Calculations on monoclinic Cu$_2$MgZn$_6$ in C2/m with PBEsol yield a conventional cell volume (18 atoms) of 247.1 Å³.
Calculations on Cd3Te2S in P3m1 with r²SCAN+rVV10 yield a unit cell volume (Z = 1) of 187.4 Å³.
Calculations on tetragonal CNi$_2$ in I4/mcm with BEEF-vdW yield a cell volume V (Z = 4) of 106.7 Å³.
Calculations on monoclinic Ag$_3$Cl$_3$F$_2$ in Cm with r2SCAN yield a unit cell volume of 724.5 Å³, a number of formula units Z of 4 and a volume per atom of 22.64 Å³.
Calculations on fluorite-type SiO2 in Fm-3m with non-SCC DFTB (tight binding) yield a unit cell volume (12 atoms) of 89.60 Å³.
With r²SCAN+rVV10, we obtain for Ge5Se6 in C2/m a volume of the unit cell of 490.2 Å³ and a number of formula units Z of 2.
Calculations on orthorhombic Ag$_2$GePbSe$_4$ in I222 with r²SCAN+rVV10 yield a cell volume V of 396.8 Å³ and a number of atoms in the cell of 16.
With r²SCAN+rVV10, we obtain for CoSiTe4 in P21 a unit cell volume of 1768 Å³ and a number of formula units Z of 12.
With r2SCAN, we obtain for orthorhombic H$_2$Nb$_3$Os$_5$ in Cmmm a conventional cell volume (Z = 2) of 256.2 Å³.
With r2SCAN, we obtain for monoclinic Cd$_4$S$_3$Se in Cm a volume of the unit cell of 420.5 Å³ and a number of atoms in the cell of 16.
With MACE-MPA-0 (machine-learned potential), we obtain for orthorhombic CdCu$_2$HfS$_4$ in Fmm2 a unit-cell volume of 697.3 Å³, a number of atoms in the cell of 32 and a volume per atom of 21.79 Å³.
With PBEsol, we obtain for CuPt-ordered GaInSb$_2$ in R3m a volume of the conventional unit cell (hexagonal axes) of 389.2 Å³, a number of formula units Z of 3 and a volume per atom of 32.43 Å³.
Calculations on triclinic CrMg$_{24}$O$_{30}$V$_5$ in P1 with r²SCAN+U yield a volume of the unit cell of 569.4 Å³ and a number of formula units Z of 1.
With r²SCAN+rVV10, we obtain for hexagonal AsBeNa in P6$_3$/mmc a conventional cell volume of 110.6 Å³, a number of atoms in the cell of 6 and a volume per atom of 18.43 Å³.
With PET-MAD-S 1.6 (machine-learned potential), we obtain for Ti3Cu in I4/mmm a unit-cell volume (Z = 2) of 124.4 Å³.
With r²SCAN+rVV10, we obtain for HgAsP in Cm a conventional cell volume of 136.6 Å³ and a number of atoms in the cell of 6.